Computed values

| Formula | Symmetry | Theory | Result |
|---|---|---|---|
| CuCoSiS4 | Imma | r²SCAN | cell volume V 435.4 Å³; number of formula units Z 4 |
| FeInNpO6 | P4_2nm | r2SCAN+U | cell volume V (Z = 2) 225.4 Å³; volume per atom 12.52 Å³ |
| Zr2InTe3 | P-3m1 | GGA-PBE | cell volume V (6 atoms) 174.3 Å³ |
| Zr3Sn2 | P4/mbm | r²SCAN | cell volume V (Z = 2) 228.4 Å³; volume per atom 22.84 Å³ |
| CuGaSTe | Cc | HSE | cell volume V (16 atoms) 365.6 Å³; volume per atom 22.85 Å³ |
| HfTiTa6Si4 | Amm2 | r²SCAN | cell volume V 388.3 Å³; number of formula units Z 2 |
| LuGaHfO5 | P2/m | r²SCAN | cell volume V 862.1 Å³; number of formula units Z 8 |
| AuTl | Pnma | GGA-PBEsol | cell volume V 182.9 Å³; number of atoms in the cell 8; volume per atom 22.86 Å³ |